compound, symmetry, theory, remark, result
HoAu2, I4/mmm, OFR2, -, cell volume V 120.0 Å³; number of atoms in the cell 6; volume per atom 20.00 Å³
InBN2, P3m1, rev-vdW-DF2, -, unit cell volume 51.99 Å³; number of atoms in the cell 4
Tl3BiTe, P21/m, r2SCAN+rVV10, -, cell volume (Z = 2) 338.9 Å³; volume per atom 33.89 Å³
LaPt3Si2, C2/m, r2SCAN, -, unit cell volume (24 atoms) 434.2 Å³
BaSrCa2I8, Immm, r2SCAN, -, volume of the conventional unit cell 1147 Å³; number of formula units Z 2
Ta5Os, P4/mmm, MACE-MPA-0 (machine-learned potential), -, volume of the unit cell (6 atoms) 104.9 Å³; volume per atom 17.48 Å³
Zr2Mn2Si2C, C2/m, r2SCAN, -, cell volume (Z = 2) 197.5 Å³
La2YSbP, Pmc21, PET-OMAD-S (machine-learned potential), -, cell volume (10 atoms) 275.4 Å³; volume per atom 27.54 Å³
Al2Pb, I4/mmm, r2SCAN, -, volume of the conventional unit cell 131.8 Å³; number of formula units Z 2
Ga2SBr2, P21/m, r2SCAN+rVV10, -, unit cell volume 291.8 Å³; number of atoms in the cell 10; volume per atom 29.18 Å³
hexagonal diplatinum silicide, -, r2SCAN, -, unit cell volume (9 atoms) 131.0 Å³
ordered FeNi2Se0.5S1.5, Cm, PBEsol, -, cell volume V (20 atoms) 242.1 Å³; volume per atom 12.10 Å³
cesium hexafluoroaluminate (Cs3AlF6), Fm-3m, PBEsol, -, unit-cell volume 782.5 Å³; number of formula units Z 4
KTlTe2, I4/mcm, LDA, -, unit cell volume 516.3 Å³; number of atoms in the cell 16
Ta3Be2, P4/mbm, LDA, -, conventional cell volume 134.8 Å³; number of atoms in the cell 10
B5N3P2, Imm2, PBEsol, -, unit cell volume (Z = 2) 158.6 Å³
HgNb2, P63/mmc, MACE-MPA-0 (machine-learned potential), -, volume of the unit cell 112.7 Å³; number of formula units Z 2
NaCu4Sb2, R-3m, PET-MAD-S 1.6 (machine-learned potential), -, "cell volume V (hexagonal axes, Z = 3) 394.2 Å³"
SrCa2Cd3Se6, C2, PET-OMat-S+D3(BJ) (machine-learned potential), -, volume of the conventional unit cell 596.9 Å³; number of formula units Z 2; volume per atom 24.87 Å³
Sc2AuGa3, P3m1, HSE06, -, volume of the conventional unit cell 110.3 Å³; number of formula units Z 1
AlSi6, R-3m, r2SCAN, -, cell volume V (hexagonal axes) 3419 Å³; number of formula units Z 24
Cr2MoVN4, P-6m2, MACE-MPA-0 (machine-learned potential), -, volume of the conventional unit cell (8 atoms) 71.59 Å³; volume per atom 8.948 Å³
Fr2AgBr6, Fm-3m, PET-MAD-S 1.6 (machine-learned potential), -, unit cell volume 1234 Å³; number of formula units Z 4; volume per atom 34.27 Å³
ordered Mg0.5Hg0.5S0.75Se0.25, R3m, HSE06, -, volume of the unit cell (hexagonal axes) 603.0 Å³; number of atoms in the cell 24
CsCuS6, P-1, revTPSS, it relaxed far from the starting structure, volume of the unit cell 969.0 Å³; number of atoms in the cell 32; volume per atom 30.28 Å³
TaPt2, Cmcm, PBEsol, -, cell volume (12 atoms) 190.2 Å³
iodine pentafluoride (IF5), Cm, vdW-DF-cx, -, cell volume 210.0 Å³; number of formula units Z 2
Sr4Mg5La, P4/mmm, r2SCAN+rVV10, -, volume of the conventional unit cell (Z = 1) 352.7 Å³; volume per atom 35.27 Å³
YPtAu2, I4/mmm, PBEsol, -, unit cell volume (8 atoms) 145.5 Å³
Li3TiSbO6, C2, r2SCAN, -, volume of the unit cell (22 atoms) 226.2 Å³; volume per atom 10.28 Å³
ThAuGe, P63/mmc, r2SCAN, -, unit cell volume (6 atoms) 137.9 Å³
HgPd2PtS4, P21/c, r2SCAN, -, unit cell volume (Z = 2) 318.2 Å³